| Crystal | Space group | Theory | Highest polar longitudinal frequency [cm-1] |
|---|---|---|---|
| BaLaMnN4 | P21/m, monoclinic | DFT (r2SCAN) | 904 |
| FeGe(BO3)2 | P-1, triclinic | r2SCAN+U and HSE06 | 1424 |
| Na3ScCl6 | P21/c | DFT (r2SCAN) | 360 |
| La5Nb2O12 | C2/m | r2SCAN and HSE06 | 712 |
| FeC4O4·2H2O | R-3, rhombohedral | r2SCAN+U+rVV10 and HSE06 | 3419 |
| NaB(OH)4 | P212121, orthorhombic | DFT (r2SCAN) | 3752 |
| LiScS2 | R-3m, rhombohedral | DFT (r2SCAN) | 404 |
| RbSbS2 | P-1 | r2SCAN and r2SCAN+rVV10 | 365 |
| Cs2C2O4 | P21/c, monoclinic | DFT (r2SCAN) | 1623 |
| Bi2Sn2S5 | P-3m1 | r2SCAN and r2SCAN+rVV10 | 254 |
| MgZn3W4O16 | P2, monoclinic | DFT (r2SCAN) | 912 |